Simulation summary

rock-salt GaTe in Fm-3m by r²SCAN+rVV10 -> magnetic moment 0.00 μB/formula unit
rhombohedral Y2CrIr3 in R-3m by r²SCAN -> magnetic moment 0.00 μB/formula unit
monoclinic InSeS in P21/c by rev-vdW-DF2 -> magnetic moment 0.00 μB/formula unit
rhombohedral Nb2VCr2N5 in R3m by GGA-PBEsol (remark: another spin order may be lower) -> magnetic moment 3.31 μB/formula unit